When tetragonal AuSn$_3$ in #121 is calculated with r2SCAN meta-GGA, the ΔE$_{hull}$ is 121 meV/atom, the crystal binding energy relative to isolated atoms is 3.25 eV atom⁻¹, the electronic density of states at the Fermi level N(E$_F$) is 0.41 per eV per atom, the unenhanced Sommerfeld coefficient γ is 3.84 mJ/(mol K²), the volumetric mass density is 9.22 g/cm3 and the spin-orbit-corrected formation energy per atom is 0.044 eV atom⁻¹.

When Ba4CuAgAu2O8 in I4/mmm is calculated with PBEsol+DMFT (remark: doubtful: the cells may be in different spin or electronic states, so their differences needn't come from the stated change), the linear specific heat coefficient γ is 36.74 mJ/(mol K²).

We ran r2SCAN meta-GGA on tetragonal SrAg$_{12}$ in #139 and found that its ΔE$_{hull}$ is 20 meV/atom, its crystal binding energy relative to isolated atoms is 2.85 eV atom⁻¹, its electronic density of states at the Fermi level N(E$_F$) is 0.30 per eV per atom, its unenhanced Sommerfeld coefficient γ is 9.1 mJ/(mol K²) and its volumetric mass density is 9.11 g/cm3.

When CsCdAsO4 in P21/m is calculated with r2SCAN meta-GGA, the heat capacity at constant volume (50 K) is 49.0 J/(mol K), the heat capacity at constant volume (100 K) is 82.6 J/(mol K), the heat capacity at constant volume (200 K) is 119.0 J/(mol K), the heat capacity at constant volume (298 K) is 138.6 J/(mol K), the heat capacity at constant volume (600 K) is 162.4 J/(mol K) and the heat capacity at constant volume (1000 K) is 170.1 J/(mol K).

When a-Si–Al–B–O (28.8 at.% Si, 3.4 at.% Al, 2.1 at.% B and 65.8 at.% O) is calculated with r²SCAN+rVV10 (remark: a learned potential made the glass), the vibrational contribution to the entropy at 300 K is 1.70 k_B per atom and the ZPVE is 105 meV/atom.

We ran r2SCAN meta-GGA on tetragonal KRu$_2$P$_2$ in #139 and found that its ΔE$_{hull}$ is 0.0 meV/atom, its crystal binding energy relative to isolated atoms is 4.78 eV atom⁻¹, its electronic density of states at the Fermi level N(E$_F$) is 0.43 per eV per atom, its unenhanced Sommerfeld coefficient γ is 5.10 mJ/(mol K²) and its volumetric mass density is 4.98 g/cm3.

When Y2Ni2Ga in Immm is calculated with r2SCAN meta-GGA, the ΔE$_{hull}$ is 0.0 meV/atom, the crystal binding energy relative to isolated atoms is 4.63 eV atom⁻¹, the electronic density of states at the Fermi level N(E$_F$) is 0.57 per eV per atom, the unenhanced Sommerfeld coefficient γ is 6.75 mJ/(mol K²) and the volumetric mass density is 6.60 g/cm3.

When tetragonal ErZnAsO in #129 is calculated with r2SCAN meta-GGA, the heat capacity at constant volume (50 K) is 28.4 J/(mol K), the heat capacity at constant volume (100 K) is 56.4 J/(mol K), the heat capacity at constant volume (200 K) is 80.0 J/(mol K), the heat capacity at constant volume (298 K) is 89.2 J/(mol K), the heat capacity at constant volume (600 K) is 96.8 J/(mol K) and the heat capacity at constant volume (1000 K) is 98.8 J/(mol K).

We ran r²SCAN+rVV10 on orthorhombic potassium triselenide (K2Se3) in #36 and found that its vibrational entropy S$_{vib}$ at T = 50 K is 37.0 J/(mol K), its vibrational entropy S$_{vib}$ at T = 100 K is 93.0 J/(mol K), its vibrational entropy S$_{vib}$ at T = 200 K is 168.0 J/(mol K), its vibrational entropy S$_{vib}$ at T = 298 K is 215.5 J/(mol K), its vibrational entropy S$_{vib}$ at T = 600 K is 301.0 J/(mol K) and its vibrational entropy S$_{vib}$ at T = 1000 K is 364.5 J/(mol K).

When rhombohedral ScAsO$_3$ in #160 is calculated with r2SCAN meta-GGA, the heat capacity at constant volume (50 K) is 15.5 J/(mol K), the heat capacity at constant volume (100 K) is 39.5 J/(mol K), the heat capacity at constant volume (200 K) is 75.5 J/(mol K), the heat capacity at constant volume (298 K) is 95.0 J/(mol K), the heat capacity at constant volume (600 K) is 115.5 J/(mol K) and the heat capacity at constant volume (1000 K) is 121.0 J/(mol K).

When monoclinic Rb$_5$SiO$_4$(OH) in #12 is calculated with r2SCAN meta-GGA, the heat capacity at constant volume (50 K) is 95 J/(mol K), the heat capacity at constant volume (100 K) is 161 J/(mol K), the heat capacity at constant volume (200 K) is 216 J/(mol K), the heat capacity at constant volume (298 K) is 244 J/(mol K), the heat capacity at constant volume (600 K) is 275 J/(mol K) and the heat capacity at constant volume (1000 K) is 286 J/(mol K).

When Cd3MnO4 in Cmmm is calculated with r²SCAN+U, harmonic, at constant volume, the vibrational heat capacity C$_v$ at 298 K from r2SCAN+U harmonic phonons is 176.8 J/(mol K).

When tetragonal PdPt$_4$Ag in #123 is calculated with r2SCAN meta-GGA, the ΔE$_{hull}$ is 43 meV/atom, the crystal binding energy relative to isolated atoms is 4.95 eV atom⁻¹, the electronic density of states at the Fermi level N(E$_F$) is 1.32 per eV per atom, the unenhanced Sommerfeld coefficient γ is 18.60 mJ/(mol K²), the volumetric mass density is 17.75 g/cm3 and the spin-orbit-corrected formation energy per atom is -0.006 eV atom⁻¹.

When monoclinic Sr$_2$InGe in #11 is calculated with r2SCAN meta-GGA, the ΔE$_{hull}$ is 15 meV/atom, the crystal binding energy relative to isolated atoms is 3.11 eV atom⁻¹, the electronic density of states at the Fermi level N(E$_F$) is 0.50 per eV per atom, the unenhanced Sommerfeld coefficient γ is 4.68 mJ/(mol K²) and the volumetric mass density is 4.62 g/cm3.

We ran r2SCAN meta-GGA on BaNi2Ga5 in Immm and found that its ΔE$_{hull}$ is 29 meV/atom, its crystal binding energy relative to isolated atoms is 3.65 eV atom⁻¹, its electronic density of states at the Fermi level N(E$_F$) is 0.28 per eV per atom, its unenhanced Sommerfeld coefficient γ is 5.28 mJ/(mol K²) and its volumetric mass density is 6.89 g/cm3.

When tetragonal ScTiInAl in #139 is calculated with PBEsol+DMFT, the linear specific heat coefficient γ is 23.736 mJ/(mol K²).

We ran r2SCAN meta-GGA on NiIn with Al on 1 of 12 In sites and found that its volume change on formation from the elements is -6.75 %, its energy of formation ΔE$_f$ is -0.2392 eV/atom and its formation energy relative to competing phases is 0.0210 eV/atom.

We ran r2SCAN meta-GGA on GdPtAs in P63/mmc and found that its ΔE$_{hull}$ is 0.0 meV/atom, its crystal binding energy relative to isolated atoms is 5.55 eV atom⁻¹, its electronic density of states at the Fermi level N(E$_F$) is 0.19 per eV per atom, its unenhanced Sommerfeld coefficient γ is 1.32 mJ/(mol K²), its volumetric mass density is 11.47 g/cm3 and its spin-orbit-corrected formation energy per atom is -1.338 eV atom⁻¹.

When hexagonal TmAuGe in #186 is calculated with r2SCAN meta-GGA (remark: 4f levels left out), the ΔE$_{hull}$ is 0.0 meV/atom, the electronic density of states at the Fermi level N(E$_F$) is 0.10 per eV per atom, the unenhanced Sommerfeld coefficient γ is 0.69 mJ/(mol K²), the volumetric mass density is 12.06 g/cm3 and the spin-orbit-corrected formation energy per atom is -0.900 eV atom⁻¹.

When orthorhombic Zr$_2$Se in #58 is calculated with r2SCAN meta-GGA, the ΔE$_{hull}$ is 0.0 meV/atom, the crystal binding energy relative to isolated atoms is 5.69 eV atom⁻¹, the electronic density of states at the Fermi level N(E$_F$) is 0.60 per eV per atom, the unenhanced Sommerfeld coefficient γ is 4.26 mJ/(mol K²) and the volumetric mass density is 7.14 g/cm3.

We ran PET-MAD, harmonic, at constant volume, on a structure that the potential relaxed and DFT didn't on K3Pb5ThF17 in Pm (element: F) and found that its MLIP harmonic C$_V$(298 K) is 601 J/(mol K).

We ran r2SCAN meta-GGA on tetragonal Mg$_3$Zr$_{12}$Ti in #123 and found that its ΔE$_{hull}$ is 60 meV/atom, its crystal binding energy relative to isolated atoms is 4.83 eV atom⁻¹, its electronic density of states at the Fermi level N(E$_F$) is 1.09 per eV per atom, its unenhanced Sommerfeld coefficient γ is 41.3 mJ/(mol K²) and its volumetric mass density is 5.64 g/cm3.

When monoclinic Na$_3$BN$_2$ in #14 is calculated with r2SCAN meta-GGA, the heat capacity at constant volume (50 K) is 18.6 J/(mol K), the heat capacity at constant volume (100 K) is 59.4 J/(mol K), the heat capacity at constant volume (200 K) is 99.6 J/(mol K), the heat capacity at constant volume (298 K) is 115.8 J/(mol K), the heat capacity at constant volume (600 K) is 135.0 J/(mol K) and the heat capacity at constant volume (1000 K) is 143.4 J/(mol K).

When cubic Co$_8$MnS$_8$ in #225 is calculated with r2SCAN meta-GGA, the ΔE$_{hull}$ is 115 meV/atom, the crystal binding energy relative to isolated atoms is 4.24 eV atom⁻¹, the electronic density of states at the Fermi level N(E$_F$) is 0.49 per eV per atom, the unenhanced Sommerfeld coefficient γ is 19.7 mJ/(mol K²) and the volumetric mass density is 5.18 g/cm3.